DFT results

Task: estimate the r²SCAN result for tetragonal Nb-Ru-Co-Al compound NbRuCoAl (P4mm).
Answer: volume of the unit cell (4 atoms) 55.18 Å³ and volume per atom 13.80 Å³

Q: What does GGA-PBEsol give for cubic PbNbO₃ (lead niobium oxide) (Pm-3m)?
A: The volume of the conventional unit cell is 65.88 Å³ and the number of formula units Z is 1.

Q: What does PET-OMat-S (machine-learned potential) give for CaPI (Fmmm)?
A: The unit cell volume (24 atoms) is 740.1 Å³ and the volume per atom is 30.84 Å³.

Q: What does GGA-PBE give for orthorhombic AlTaO₄ (aluminum tantalum oxide) (Cmc2₁)?
A: The unit cell volume (Z = 4) is 293.9 Å³ and the volume per atom is 12.25 Å³.

Task: estimate the r²SCAN+D3(BJ) result for fcc Ir.
Answer: unit cell volume (4 atoms) 56.27 Å³

Q: What does r²SCAN give for tetragonal LaNi₄P₃ (lanthanum nickel phosphide) (P4/mmm)?
A: The volume of the unit cell (8 atoms) is 116.7 Å³.

Task: estimate the GGA-PBE result for tetragonal NaAuSe (sodium gold selenide) (P4/nmm).
Answer: unit cell volume (6 atoms) 133.2 Å³ and volume per atom 22.20 Å³

Task: estimate the WC result for monoclinic Cd₃Hg₃Mg₄S₂Se₈ (Pm).
Answer: unit cell volume 538.1 Å³ and number of atoms in the cell 20

Q: What does vdW-DF3-opt2 give for orthorhombic HfWTi₂Si₄ (hafnium tungsten titanium silicide) (Pmm2)?
A: The volume of the unit cell is 124.1 Å³ and the number of formula units Z is 1.

Task: estimate the GGA-PBEsol result for orthorhombic Li-Sr-Al-Sn compound LiSr₂AlSn₂ (Ibam).
Answer: cell volume V (Z = 4) 657.6 Å³

Task: estimate the r²SCAN+rVV10 result for monoclinic N₂Sr₄Te (P2/m).
Answer: conventional cell volume (7 atoms) 201.6 Å³

Q: What does GGA-PBEsol give for tetragonal B₄C₄CaHf (P4/m)?
A: The volume of the unit cell (Z = 1) is 92.95 Å³.

Task: estimate the SCAN result for BaAuBi (P63/mmc).
Answer: conventional cell volume 194.4 Å³ and number of formula units Z 2

Task: estimate the HSE result for trigonal BrCaO₆Rh (P312).
Answer: cell volume V 109.4 Å³ and number of atoms in the cell 9

Q: What does TM give for trigonal Pb₂SSe₂Zn (P-3m1)?
A: The conventional cell volume is 145.0 Å³ and the number of atoms in the cell is 6.

Task: estimate the GGA-PBE result for tetragonal Cr-Au compound CrAu₄ (I4/m).
Answer: unit cell volume 173.8 Å³ and number of formula units Z 2